Computed values

We ran DFT (r2SCAN) on rhombohedral N10 Si3 Y6 (#167) and found that its total spin moment per formula unit is 0.00 μB.
We ran r2SCAN+rVV10 on triclinic Ag2 Ce1 Cl8 K1 (#2) and found that its total magnetic moment is 0.00 μB per formula unit.
When monoclinic Cr1 Cs2 O10 P3 (#14) is calculated with r2SCAN+U, the total spin moment per formula unit is 0.00 μB.
We ran DFT (r2SCAN) on monoclinic C2 Sb1 Th2 (#15) and found that its net moment per formula unit is 0.00 μB.
We ran DFT-PBEsol on rhombohedral Cl1 N1 O3 Rb2 (#160) and found that its total magnetic moment is 0.00 μB per formula unit.
We ran r2SCAN+rVV10 on Sc2BiO (P4/nmm) and found that its net moment is 0.00 μB/formula unit.
We ran DFT (r2SCAN) on CaYPt (Pnma) and found that its total magnetic moment per formula unit is 0.00 μB.
When orthorhombic Al2 Ni2 Si2 Y3 (#38) is calculated with DFT (r2SCAN), the net magnetic moment is 0.00 μB per formula unit.